Calculated properties

Crystal, Symmetry, Case, Functional, Remark, Result, experimental value
tetragonal BeCu₂SiS₄(101), "I4̄2m, tetragonal", "top layer half a layer of Be, then S, from the bulk band edges", HSE, -, CBM depth below vacuum 3.7 eV, -
cubic SbRh₃, "Pm3̄m, cubic", at the lattice parameters of VRh₃, PBEsol+DMFT, -, long-time d-shell moment in the paramagnet (maximum over sites) 0.027 μB; maximum instantaneous local moment of a d shell 1.195 μB; mass enhancement m*/m 1.118, -
tetragonal CuAg₂Mg, "I4/mmm, tetragonal", +1.2% biaxial strain parallel to (110), DFT-LDA, -, density of electronic states g(E) within roughly 0.2 eV on either side of the Fermi level 0.288 states/eV per atom; average Fermi velocity 12.09 10⁵ m/s; elastic strain energy 2.077 meV atom⁻¹; ⟨σ∥⟩ (tension positive) 2.014 GPa, -
orthorhombic silver indium diselenide, "Pna2₁, orthorhombic", -, r2SCAN+rVV10, -, zz component of the Ag electric-field-gradient tensor in its principal axis system 1.68 ×10²¹ V/m²; silver electric field gradient (EFG) asymmetry parameter 0.73; zz component of the In electric-field-gradient tensor in its principal axis system -1.08 ×10²¹ V/m²; indium electric field gradient (EFG) asymmetry parameter 0.58; abs(CQ) for In 20.2 MHz; maximum indium nuclear quadrupole resonance (NQR) frequency 3.27 MHz, -
monoclinic Na₂HSI, "P2₁/m, monoclinic", "neutral I monovacancy (VI), 40-atom supercell", TASK, -, largest atomic spin magnetic moment 0.006 μB, -
cubic RhAgK₂F₆, "Fm3̄m, cubic", -, r²SCAN, -, cell volume per atom 16 Å3/atom, -
tetragonal AgLaOTe, "P4/nmm, tetragonal", -, r2SCAN+rVV10, -, cell volume per atom 22 Å3/atom, -
orthorhombic NH₄HF₂, "Pmna, orthorhombic", -, r2SCAN + spin-orbit coupling, -, Eg (r2SCAN+SOC) 7.81 eV, -
orthorhombic Zr₃O₃N₂, "Cmcm, orthorhombic", electron carriers, HSE06 + spin-orbit coupling, -, "S (600 K, doping 1e+18 cm⁻³) -659 μV K⁻¹; S (600 K, doping 1e+19 cm⁻³) -462 μV K⁻¹; S (600 K, doping 1e+20 cm⁻³) -269 μV K⁻¹; S (600 K, doping 1e+21 cm⁻³) -100 μV K⁻¹", -
rhombohedral manganese aluminum, "R3̄m, rhombohedral", -, r²SCAN, -, formation energy from the elements -0.2 eV atom⁻¹, MnAl (phase not stated): formation enthalpy = -43.4 kJ/mol
tetragonal AlPt₆Mg, "P4/mmm, tetragonal", -, MS2, -, cell volume per atom 15 Å3/atom, -
Sr7Sn3O2, Cmmm, -, r²SCAN, -, density of states at the Fermi level 0.35 per eV per atom, -
rhombohedral GaZn₂CuSe₄, "R3m, rhombohedral", "neutral Zn monovacancy (VZn) (site 1 of 2), 32-atom supercell", r²SCAN, -, average outward movement of the atoms coordinating the defect site -0.078 Å; largest atomic shift in the host crystal 0.247 Å, -
monoclinic BiPtMg₄, "C2/c, monoclinic", -, r²SCAN, -, "lightness (L*) 80; a* value 1; CIELAB b* (+ yellow, − blue) -1; colour coordinate C* (CIELAB) 2", -
tetragonal silicon ditelluride, "I4̄2d, tetragonal", -, HSE, -, calculated band gap Eg 1.8 eV, -
CaY2F8, C2/m, -, SCAN+rVV10, doubtful: it relaxed to a cell whose proportions differ from the given one's by over 8%, cell volume per atom 15 Å3/atom, -
orthorhombic Rh₆V₅Si, "Immm, orthorhombic", -, r²SCAN, -, zz component of the Si electric-field-gradient tensor in its principal axis system 0.68 ×10²¹ V/m²; silicon electric field gradient (EFG) asymmetry parameter 0.70, -
orthorhombic NiNa₂O₂, "Cmc2₁, orthorhombic", electron carriers, r2SCAN+U + spin-orbit coupling, -, maximum power factor divided by relaxation time at 300 K 41 ×10¹⁰ W/(m K² s); maximum power factor divided by relaxation time at 600 K 62 ×10¹⁰ W/(m K² s); maximum power factor divided by relaxation time at 900 K 67 ×10¹⁰ W/(m K² s), -
hexagonal MoWMg₂N₄, "P6̄m2, hexagonal", -, r²SCAN, -, Mo–N nearest-neighbor distance 2.12 Å; W–N nearest-neighbor distance 2.12 Å; Mg–N nearest-neighbor distance 2.15 Å, -
rhombohedral Zn₂BO₃Cl, "R3̄c, rhombohedral", -, r²SCAN, -, abs(CQ) for B 2.50 MHz; maximum boron nuclear quadrupole resonance (NQR) frequency 1.25 MHz; zz component of the O electric-field-gradient tensor in its principal axis system -6.45 ×10²¹ V/m²; oxygen electric field gradient (EFG) asymmetry parameter 0.90; abs(CQ) for O 3.99 MHz; maximum oxygen nuclear quadrupole resonance (NQR) frequency 1.07 MHz, -
"Fm-3m Ag(100) on Cmcm AgCuS(110), fit 3", -, -, r2SCAN+rVV10, -, d_min (film–substrate) 2.67 Å; potential step due to the interface dipole -0.254 eV, -
LaYRu4P4, P4/mmm, -, r²SCAN, without LO-TO splitting, highest-frequency Γ mode without LO–TO splitting 405 cm⁻¹, -
orthorhombic GaLaSr₂O₅, "Fmmm, orthorhombic", "O-site N (NO), on the 16m position with fractional coordinates 0, 0.15, 0.15", DD-RSH-CAM, -, transition level ε(3+/2+) measured from the VBM 1.61 eV; transition level ε(3+/2+) measured down from the CBM 4.69 eV, -
orthorhombic lead tetroxide, "Pbam, orthorhombic", -, HSE06 + spin-orbit coupling, -, "Seebeck coefficient S (undoped, DOS scattering, 900 K) 364 μV K⁻¹", -